* trigonal TiNb2Si2C5 (space group No. 156): AM05 conventional cell volume 123.1 Å³, number of atoms in the cell 10
* cubic Hf4CoZn3 (space group No. 229): DFT (r2SCAN) conventional cell volume (Z = 2) 276.6 Å³
* hexagonal Ta2GeSn (space group No. 187): PET-MAD-S 1.6 (machine-learned potential) conventional cell volume 218.4 Å³, number of formula units Z 2
* Y3ZnCd2In6 (space group C2/m): HSEsol+SOC conventional cell volume (24 atoms) 544.4 Å³
* trigonal Sr3FeV2O9 (space group No. 164): PBE+U conventional cell volume (15 atoms) 179.6 Å³
* L10 PtZn (space group P4/mmm): RPBE conventional cell volume 29.80 Å³, number of atoms in the cell 2, volume per atom 14.90 Å³
* CsPd5Pb3 (space group P4/mmm): DFT (r2SCAN) conventional cell volume (9 atoms) 218.2 Å³
* MoW3S3Se5 (space group P3m1): r²SCAN+D3(BJ) conventional cell volume 234.2 Å³, number of formula units Z 1
* kusachiite (copper bismuth oxide): r²SCAN+U+rVV10 conventional cell volume 413.3 Å³, number of formula units Z 4
* Ti4TcSi2B (space group Ima2): DFT (r2SCAN) conventional cell volume 443.8 Å³, number of atoms in the cell 32
* cubic Mn2SnS4 (space group No. 227): DFT (r2SCAN) conventional cell volume 1180 Å³, number of formula units Z 8
* Magnéli phase tetravanadium heptoxide: r²SCAN+rVV10 conventional cell volume (Z = 2) 218.5 Å³
* CeTh4O10 (space group I4/mmm): hybrid DFT (HSE06) conventional cell volume (Z = 2) 426.3 Å³
* NbSi (space group Pnma): DFT (LDA) conventional cell volume (Z = 4) 119.0 Å³
* tetragonal ZrHfCN (space group No. 123): SevenNet-l3i5 (machine-learned potential) conventional cell volume 49.69 Å³, number of atoms in the cell 4
* BaCa2F6 (space group C2/m): PET-MAD-S 1.6+D3(BJ) (machine-learned potential) conventional cell volume (Z = 2) 276.0 Å³
* tetragonal W2Se5O (space group No. 139): DFT (PBEsol) conventional cell volume 413.9 Å³, number of atoms in the cell 16
* hexagonal CoAlB (space group No. 189): DFT (r2SCAN) conventional cell volume (Z = 3) 84.96 Å³
* CuZnSe2 (space group R3m): DFT (PBE) conventional cell volume (hexagonal axes) 266.5 Å³, number of formula units Z 3
* monoclinic Mo2O2BrCl5 (space group No. 4): r²SCAN+U+rVV10 conventional cell volume 472.6 Å³, number of formula units Z 2, volume per atom 23.63 Å³
* fluorite hafnium oxide: AM05 conventional cell volume 127.6 Å³, number of atoms in the cell 12
* cubic CaO2 (calcium peroxide) (space group No. 205): DFT (r2SCAN) conventional cell volume 158.5 Å³, number of atoms in the cell 12
* trigonal K3LaSb2O6 (space group No. 164): DFT (r2SCAN) conventional cell volume (Z = 1) 240.0 Å³, volume per atom 20.00 Å³
* tetragonal Zn2SiTe4 (space group No. 121): r²SCAN+rVV10 conventional cell volume 416.9 Å³, number of atoms in the cell 14, volume per atom 29.78 Å³